Computed values

We ran r2SCAN on Sr3ScIrO6 [R-3c] (at 300 K) and found that its third-order anharmonic force in classically sampled thermal configurations as a percent of the harmonic force is 15, its percent 4-phonon contribution to τ⁻¹ of heat-carrying phonons is 5 and its Wigner coherence term as a percentage of total κ_L is 7.